[the study of doping limits (r²SCAN, against HSE06's band edges)] AlCdAgTe3 (Cm): E_CBM − E_pin for n-type doping = 0.44 eV, VBM-referenced Fermi energy at the hole-doping limit = -0.02 eV
[the study of doping limits (r²SCAN, against HSE06's band edges)] ZnCdTe2 (I-42d): E_CBM − E_pin for n-type doping = -0.07 eV, VBM-referenced Fermi energy at the hole-doping limit = -0.41 eV, lower of the two doping limits, each measured into the gap from its band edge = -0.41 eV
[the study of doping limits (r²SCAN, against HSE06's band edges)] Ta4Ba3O12F2 (R-3m): E_CBM − E_pin for n-type doping = 0.60 eV, VBM-referenced Fermi energy at the hole-doping limit = 2.13 eV
[the study of doping limits (r²SCAN, against HSE06's band edges)] MoAl2O6 (P4_2/mnm): E_CBM − E_pin for n-type doping = -0.64 eV, VBM-referenced Fermi energy at the hole-doping limit = 1.36 eV
[the study of doping limits (r²SCAN+rVV10, against HSE06's band edges)] Cd3HgTe4 (P-43m): E_CBM − E_pin for n-type doping = -0.13 eV, VBM-referenced Fermi energy at the hole-doping limit = -0.15 eV, lower of the two doping limits, each measured into the gap from its band edge = -0.15 eV